{"formula": "WZr7B16", "sg": "P6/mmm, no. 191", "xc": "r2SCAN", "magnetic moment per atom [μB per atom]": 0.00}
{"formula": "CoMn5O12", "sg": "C2/m", "xc": "r2SCAN+U+rVV10", "Curie point Tc [K]": 76, "mean-field critical temperature [K]": 129, "Curie-Weiss temperature θCW [K]": 104, "magnon bandwidth [meV]": 118, "Dsw [meV Å²]": 31, "exchange stiffness parameter [pJ/m]": 1.1}
{"formula": "PdPt6Mo", "sg": "P4/mmm, no. 123", "case": "neutral palladium antisite on the molybdenum site, supercell size: 32 atoms, reference: pure elements", "xc": "MS-PBEl", "remark": "doubtful: it includes the strain energy of another functional's geometry", "defect formation energy [eV]": 1.09}
{"formula": "BaCaAu2Zn2", "sg": "P-3m1", "xc": "r2SCAN", "imaginary part of the interband dielectric function at 0.5 eV": 66, "imaginary part of the interband dielectric function at 0.75 eV": 30, "imaginary part of the interband dielectric function at 1 eV": 20, "imaginary part of the interband dielectric function at 1.25 eV": 22, "imaginary part of the interband dielectric function at 1.5 eV": 19, "imaginary part of the interband dielectric function at 2 eV": 14}
{"formula": "GaAg2BSe4", "sg": "I-4, no. 82", "case": "(101) slab, Ag termination above Se and Ag, from the bulk band edges", "xc": "HSE06", "VBM depth below vacuum [eV]": 5.56}
{"formula": "Sc2VMoO6", "sg": "R3", "xc": "HSE06", "ε∞": 5.08, "refractive index": 2.25, "birefringence": 0.029, "sub-gap reflectivity R": 0.148, "high-frequency polarizability α∞ [Å³ per formula unit]": 15.7}
{"formula": "ZrO2", "sg": "Pca21", "case": "interstitial Co", "xc": "HSE06", "zero-phonon line for electron capture in charge state +2 [eV]": 2.86, "Franck–Condon shift for electron capture at charge +2 [eV]": 1.24, "average vibrational quantum for electron capture by a centre of charge +2 [meV]": 71, "Huang–Rhys factor (lower bound) for electron capture in the +2 charge state": 17.6, "classical barrier height Eb for radiationless electron capture at defect charge +2 [eV]": 0.53, "PL band maximum ħω_max for radiative capture of a CBM electron in charge state +2 [eV]": 1.62}
{"formula": "Al3CuPt4Ca2", "sg": "P-4m2, no. 115", "xc": "r2SCAN", "remark": "metallic, and in good metals electrons carry most of the heat", "ratio of bulk to shear moduli (K/G)": 3.22, "longitudinal speed of sound [km/s]": 4.29, "shear-wave speed cs [km/s]": 2.01, "average acoustic velocity [km/s]": 2.26, "Debye temperature [K]": 256, "κ_min [W/mK]": 0.67}
{"formula": "AuIr4Nb5", "sg": "P4/mmm, no. 123", "xc": "r2SCAN", "Fermi-level DOS including spin-orbit effects [per eV per atom]": 0.76}
{"formula": "AlIrNb6", "sg": "Pm-3, no. 200", "xc": "r2SCAN", "formation energy per atom [eV atom⁻¹]": -0.38}
{"formula": "GeSiF6", "sg": "Fmmm, no. 69", "xc": "r2SCAN+rVV10", "remark": "elastically unstable", "ρ [g/cc]": 2.87}
{"formula": "Ag2InF5", "sg": "Pnma", "xc": "r2SCAN", "calculated energy gap [eV]": 1.35}
{"formula": "Sn2Ge3SeTe4", "sg": "R3m, no. 160", "case": "(11-20) biaxial strain, ε∥ = -2.4%, ε⊥ = 0", "xc": "rVV10", "lowest ω_opt(Γ) (< 0 if imaginary) [1/cm]": 33.27}
{"formula": "GaZnCuSe3", "sg": "Cm, no. 8", "case": "copper-site vacancy", "xc": "r2SCAN with HSE06 band edges", "ε(−/0) − Ev [eV]": 0.04, "Ec − ε(−/0) [eV]": 1.15}
{"formula": "HfZn2O4", "sg": "C2/m, no. 12", "xc": "r2SCAN", "elastic constant C46 [GPa]": 9.6}
{"formula": "HgLiAsO4", "sg": "Pnma, no. 62", "xc": "r2SCAN", "calculated energy gap [eV]": 1.52}
{"formula": "InCuO3", "sg": "R3c, no. 161", "xc": "r2SCAN+U", "modulus of rigidity (G) [GPa]": 80, "E [GPa]": 206}
{"formula": "amorphous S85Si5Sn10", "xc": "r2SCAN+rVV10", "remark": "a learned potential made the glass; its conductivities tend to be high", "amorphous limit of thermal conductivity (Cahill–Pohl) at 300 K [W/mK]": 0.35, "high-temperature minimum thermal conductivity (Cahill model) [W/mK]": 0.36, "longitudinal sound velocity [km/s]": 2.74, "transverse sound velocity [km/s]": 1.49}
{"formula": "PuCoZnO6", "sg": "P-31c, no. 163", "xc": "r2SCAN+U", "m*_DOS (electrons) [mₑ]": 4.6, "effective conduction band density of states (300 K) [per cm³]": 2.4e+20, "energy separation to the next conduction band of the same spin [eV]": 0.00, "ΔE from CBM to opposite-spin CBM [eV]": 0.24, "hole effective mass [mₑ]": 4.2, "mh* (DOS) [mₑ]": 12}
{"formula": "Ba3Sr2Ta4O15", "sg": "P-3m1", "xc": "HSE06", "calculated energy gap [eV]": 4.44}
{"formula": "IrY6O12", "sg": "R-3, no. 148", "xc": "r2SCAN", "vibrational free energy F_vib at T = 50 K [meV per atom]": 62, "vibrational free energy F_vib at T = 100 K [meV per atom]": 61, "vibrational free energy F_vib at T = 200 K [meV per atom]": 52, "vibrational free energy F_vib at T = 298 K [meV per atom]": 35, "vibrational free energy F_vib at T = 600 K [meV per atom]": -54, "vibrational free energy F_vib at T = 1000 K [meV per atom]": -227}
{"formula": "Al3Te2", "sg": "R-3m, no. 166", "xc": "r2SCAN", "average DOS within approximately ±0.2 eV of the Fermi level [states/eV per atom]": 0.288, "G_VRH [GPa]": 29.43, "isotropic Young's modulus in the Voigt–Reuss–Hill (VRH) scheme [GPa]": 74.15, "elastic stiffness constant C11 [GPa]": 84.07, "elastic stiffness constant C12 [GPa]": 24.53, "elastic stiffness constant C13 [GPa]": 38.71}
{"formula": "NiLuSi2", "sg": "Cmcm, no. 63", "xc": "r2SCAN", "superconducting pairing gap [meV]": 0.039, "London length λL [nm]": 47, "ξ [nm]": 2600, "phonon-enhanced Sommerfeld coefficient [mJ/(K² mol of formula units)]": 4.1, "DOS at EF summed over both spin channels [per eV per atom]": 0.32, "plasma frequency [eV]": 4.9}
{"formula": "Cd3ZnMgTe5", "sg": "P1, no. 1", "xc": "PBEsol", "formation energy per atom [eV atom⁻¹]": -0.47}
{"formula": "strontium orthosilicate (Sr2SiO4)", "sg": "Fddd, no. 70", "xc": "r2SCAN", "compression modulus [GPa]": 93}
{"formula": "CdMg3As8", "sg": "C222, no. 21", "xc": "PBEsol", "compression modulus [GPa]": 42}
{"formula": "beta-gallium selenide", "sg": "P63/mmc, no. 194", "case": "palladium substitutional on gallium, on 1 of 16 sublattice sites", "xc": "r2SCAN+D3(BJ)", "remark": "doubtful", "lattice constant c [angstrom]": 15.87}
{"formula": "SnBi2O5", "sg": "Pnma, no. 62", "xc": "r2SCAN+rVV10", "average volume per atom [A^3/atom]": 14.9}
{"formula": "wurtzite BeO", "sg": "P63mc", "case": "Li on Be's site next to a vacancy of O", "xc": "r2SCAN", "remark": "Li_Be–v_O(-3) is lower with its parts further apart", "ε(3−/−) − Ev [eV]": 8.31}
{"formula": "Sc2S3", "sg": "C2/m", "xc": "HSE06+SOC", "Seebeck coefficient S (undoped, DOS scattering, 900 K) [μV K⁻¹]": -349}
{"formula": "CuZr3Hf3Sb2", "sg": "P-62m, no. 189", "xc": "r2SCAN", "R(450 nm) [%]": 45, "R(550 nm) [%]": 52, "R(633 nm) [%]": 50, "R(650 nm) [%]": 50}
{"formula": "Au2Ag3Rb", "sg": "P6/mmm, no. 191", "case": "pair: Ag Au", "xc": "a learned potential, in random cells that it relaxed and DFT didn't", "MLIP ordering energy (MLIP-relaxed cells, no DFT relaxation) [meV per atom]": 1}